Simulation summary

With r2SCAN+U+rVV10, we obtain for tetragonal WFeO4Cl (space group P4/nmm) a unit cell volume (Z = 2) of 228.9 Å³. With PBEsol, we obtain for IrRh2In4 (space group R-3m) a unit cell volume (hexagonal axes, Z = 3) of 379.8 Å³. With LDA, we obtain for monoclinic RhIr2P3I5Cl (space group Cm) a unit cell volume (Z = 2) of 569.9 Å³ and a volume per atom of 23.75 Å³. With r2SCANh, we obtain for Y24Cu7CrO48 (space group P-1) a unit cell volume of 1026 Å³, a number of formula units Z of 1 and a volume per atom of 12.82 Å³. With HSE06+D3, we obtain for orthorhombic InSb3S6 (space group Cmc2_1) a unit cell volume of 973.6 Å³ and a number of atoms in the cell of 40. Calculations on BaSrSn2N4 (space group I-4) with mBEEF yield a unit cell volume of 289.4 Å³, a number of formula units Z of 2 and a volume per atom of 18.09 Å³. Calculations on hexagonal Lu5Si3 (space group P6_3/mcm) with r2SCAN+D4 yield a unit cell volume of 353.1 Å³ and a number of atoms in the cell of 16. Calculations on trigonal Pt2Co3Rh (space group P-3m1) with PBEsol yield a unit cell volume of 77.03 Å³ and a number of atoms in the cell of 6. With r2SCAN, we obtain for Na7Li (space group Fm-3m) a unit cell volume of 1132 Å³ and a number of formula units Z of 4. Calculations on tetragonal Pt2FeV (space group P4/mmm) with LDA (remark: doubtful) yield a unit cell volume (4 atoms) of 52.38 Å³ and a volume per atom of 13.10 Å³. Calculations on diamond-cubic Ge (space group Fd-3m) with PBE yield a unit cell volume of 191.2 Å³ and a number of atoms in the cell of 8. Calculations on tetragonal Cd5OTe4 (space group I-4m2) with PBEsol yield a unit cell volume of 583.9 Å³ and a number of atoms in the cell of 20. Calculations on GeSn5C2 (space group R3m) with HSE06 yield a unit cell volume (hexagonal axes) of 529.9 Å³ and a number of formula units Z of 3. With PBE, we obtain for WMoC (space group P21/c) a unit cell volume (Z = 4) of 151.0 Å³. With r2SCAN, we obtain for Cu3Au-type Ir3Ti a unit cell volume of 57.12 Å³ and a number of atoms in the cell of 4. With r2SCAN, we obtain for Sr(ClO2)2 (space group Cm) a unit cell volume (Z = 2) of 228.2 Å³. Calculations on cubic SnNi4Ag (space group F-43m) with rMS-RPBEl yield a unit cell volume (24 atoms) of 315.3 Å³. With PBEsol, we obtain for orthorhombic ZnBaO2 (space group Cmcm) a unit cell volume of 244.3 Å³ and a number of atoms in the cell of 16. Calculations on tetragonal CrLuO4 (space group I4_122) with r2SCAN+U yield a unit cell volume of 302.6 Å³ and a number of formula units Z of 4. Calculations on cubic Ir2Nd (space group Fd-3m) with rVV10 yield a unit cell volume of 469.2 Å³, a number of atoms in the cell of 24 and a volume per atom of 19.55 Å³. With PBE, we obtain for orthorhombic Sn2Au2CoIn (space group Immm) a unit cell volume of 244.9 Å³ and a number of formula units Z of 2. Calculations on tetragonal Ir3Ge (space group I4/mcm) with PBEsol yield a unit cell volume of 226.0 Å³, a number of atoms in the cell of 16 and a volume per atom of 14.13 Å³. With GFN1-xTB (tight binding), we obtain for monoclinic Sn2Si3Ge3 (space group Cm) a unit cell volume of 398.0 Å³, a number of formula units Z of 2 and a volume per atom of 24.88 Å³. Calculations on trigonal ordered HgSe0.5Te0.5 (space group P3m1) with r2SCAN yield a unit cell volume (4 atoms) of 130.8 Å³ and a volume per atom of 32.70 Å³.